melt-quenched amorphous Si–B–N–H (36 at.% Si, 21 at.% B, 16 at.% N and 27 at.% H, 2.011 g/cc) | r²SCAN+rVV10 (remark: a learned potential made the glass; this method failed its lab check; its conductivities tend to be low) | κ at 300 K in the Allen-Feldman model: 0.626 W/mK | thermal diffusivity at 300 K: 0.345 mm²/s
melt-quenched amorphous Ge23Sb23Te54 | r²SCAN+rVV10 (remark: a learned potential made the glass; this method failed its lab check; its conductivities tend to be low) | κ at 300 K in the Allen-Feldman model: 0.168 W/mK | thermal diffusivity at 300 K: 0.137 mm²/s
melt-quenched amorphous Ge20Se48Te32 | r²SCAN+rVV10 (remark: a learned potential made the glass; this method failed its lab check; its conductivities tend to be low) | κ at 300 K in the Allen-Feldman model: 0.127 W/mK | thermal diffusivity at 300 K: 0.105 mm²/s
melt-quenched amorphous Hf0.95Si0.05O2 | r²SCAN+rVV10 (remark: a learned potential made the glass; this method failed its lab check; its conductivities tend to be low) | κ at 300 K in the Allen-Feldman model: 0.814 W/mK | thermal diffusivity at 300 K: 0.326 mm²/s
melt-quenched amorphous Ge44Se12Si21Te23 | r²SCAN+rVV10 (remark: a learned potential made the glass; this method failed its lab check; its conductivities tend to be low) | κ at 300 K in the Allen-Feldman model: 0.196 W/mK | thermal diffusivity at 300 K: 0.138 mm²/s
melt-quenched amorphous Ge16S50Te34 | r²SCAN+rVV10 (remark: a learned potential made the glass; this method failed its lab check; its conductivities tend to be low) | κ at 300 K in the Allen-Feldman model: 0.152 W/mK | thermal diffusivity at 300 K: 0.121 mm²/s
amorphous Hf67Y19Zr14 oxynitride with 47% N | r²SCAN+rVV10 (remark: a learned potential made the glass; this method failed its lab check; its conductivities tend to be low) | κ at 300 K in the Allen-Feldman model: 0.809 W/mK | thermal diffusivity at 300 K: 0.342 mm²/s
amorphous Ge5Se48Te47 | r²SCAN+rVV10 (remark: a learned potential made the glass; this method failed its lab check; its conductivities tend to be low) | κ at 300 K in the Allen-Feldman model: 0.132 W/mK | thermal diffusivity at 300 K: 0.110 mm²/s
amorphous Ta66Bi14La12Zr8 oxide | r²SCAN+rVV10 (remark: a learned potential made the glass; this method failed its lab check; its conductivities tend to be low) | κ at 300 K in the Allen-Feldman model: 0.672 W/mK | thermal diffusivity at 300 K: 0.303 mm²/s
melt-quenched amorphous SiCaOxNy (Si:Ca = 81:19, O:N = 62:38) | r²SCAN+rVV10 (remark: a learned potential made the glass; the cells have voids; this method failed its lab check; its conductivities tend to be low) | κ at 300 K in the Allen-Feldman model: 0.966 W/mK | thermal diffusivity at 300 K: 0.498 mm²/s
melt-quenched amorphous AlSiOxNy (Al:Si = 74:26, O:N = 57:43) | r²SCAN+rVV10 (remark: a learned potential made the glass; this method failed its lab check; its conductivities tend to be low) | κ at 300 K in the Allen-Feldman model: 1.39 W/mK | thermal diffusivity at 300 K: 0.610 mm²/s